Zn$_2$Rh$_5$Hf in I4/mmm was studied in r2SCAN meta-GGA, where its shear modulus of elasticity equals 97.7 GPa, its modulus of elasticity equals 255 GPa, its ν equals 0.30, its calculated density equals 12 g/cm³, its B equals 215 GPa and its Ranganathan–Ostoja-Starzewski anisotropy index equals 0.94. Ca2AuIn3 in Pmm2 was studied in r2SCAN meta-GGA, where its shear modulus of elasticity equals 31.2 GPa, its modulus of elasticity equals 77.0 GPa, its ν equals 0.24, its calculated density equals 6.74 g/cm³, its B equals 44.0 GPa and its Ranganathan–Ostoja-Starzewski anisotropy index equals 0.59.